Calculated properties

r2SCAN meta-GGA gives Al1 O6 Sc1 Te1 (P-31c, No. 163) an ε_s of 13.4.
r2SCAN+rVV10 gives Be7 N2 O4 (P6_3/mmc, No. 194) a G of 173 GPa and a Young's modulus (Y) of 413 GPa.
r2SCAN+U predicts that CaNi2O4 (C2/m) has an electron effective mass of 2.40 m₀.
r2SCAN meta-GGA gives As1 O5 Sc1 Sr1 (C2/c, No. 15) (300 K) a median mean free path of heat-carrying phonons of 6.6 nm, a median velocity of the phonons responsible for heat conduction of 3.0 km s⁻¹ and a median phonon lifetime (heat-carrying modes) of 2.5 ps.